DFT results

## Au<sub>3</sub>Cu/4H-SiC(0001) contact
r²SCAN with HSE06 band edges results
remark: this method failed its lab check
n-type SBH: 1.58 eV
p-type SBH: 1.56 eV